{"formula": "ZnGdPO", "sg": "R-3m", "xc": "DFT-r2SCAN", "cell volume (hexagonal axes, 24 atoms) [Å³]": 403.9}
{"formula": "GaBa2O3Cl", "sg": "P4/nmm", "xc": "MACE-MPA-0 (machine-learned potential)", "conventional cell volume [Å³]": 259.7, "number of formula units Z": 2}
{"formula": "InAlLa2O6", "sg": "P2_1/c", "xc": "MACE-MPA-0+D3(BJ) (machine-learned potential)", "conventional cell volume [Å³]": 250.4, "number of atoms in the cell": 20, "volume per atom [Å³]": 12.52}
{"formula": "GeCSi14", "sg": "Pm", "xc": "MACE-MPA-0 (machine-learned potential)", "unit cell volume [Å³]": 308.2, "number of atoms in the cell": 16}